Calculated properties

compound & space group & case & method & result \\
\hline
Ce2NiRh3 & R-3m & - & r2SCAN+rVV10 & net magnetic moment μ 0.0 Bohr magnetons per atom \\
MgMn5O8 & I-4m2 & for T = 300 K & r2SCAN+U & median heat-carrier MFP 75 nm; median group speed of heat-conducting phonon modes 3.5 km s⁻¹; median phonon lifetime (heat-carrying modes) 18 ps \\